DFT results

Task: estimate the PBEsol result for Al$_6$P$_5$Sb (P3m1, trigonal).
Answer: volume of the unit cell 260.9 Å³ and number of atoms in the cell 12

Q: What does SG4 give for Sc4HfTiIr6 (C2/m)?
A: The conventional cell volume is 387.5 Å³ and the number of formula units Z is 2.